Computed values

Calculations on an iodine monovacancy in ReI<sub>3</sub> (P2<sub>1</sub>/m) (site 4f at 0.15 0.59 0.98) with r²SCAN+rVV10 with HSE06 band edges (remark: further charges may be stable) yield a zero phonon line (hole capture at charge 0) of 0.71 eV, a relaxation energy (hole capture at charge 0) of 0.21 eV, a mean phonon energy (hole capture at charge 0) of 14 meV and an emission peak if radiative (hole capture at charge 0) of 0.50 eV.